Calculated properties

[HSE06] BaBiHgRb in F-43m: conventional cell volume (16 atoms) = 633.9 Å³, volume per atom = 39.62 Å³
[r2SCAN] CaMgSe4Zn2 in P1: volume of the conventional unit cell = 429.1 Å³, number of formula units Z = 2
[HSEsol] CsTlSn2Se6 in P-31m: conventional cell volume = 341.0 Å³, number of formula units Z = 1, volume per atom = 34.10 Å³
[PET-OMAD-S (machine-learned potential)] Cd2GePSb3Sn in P1: volume of the conventional unit cell = 239.9 Å³, number of formula units Z = 1, volume per atom = 29.99 Å³
[WC] YGaN2 in R-3m: conventional cell volume (hexagonal axes) = 141.9 Å³, number of atoms in the cell = 12
[r2SCAN+rVV10] ZrTiV3Ni in R3m: unit cell volume (hexagonal axes, Z = 3) = 267.5 Å³
[PBEsol] ordered Mg0.5Hg0.25Zn0.25S in P3m1: cell volume V = 179.1 Å³, number of atoms in the cell = 8
[PET-OMat-S (machine-learned potential)] CGe2NbSi2 in Imm2: unit cell volume (Z = 2) = 215.2 Å³, volume per atom = 17.94 Å³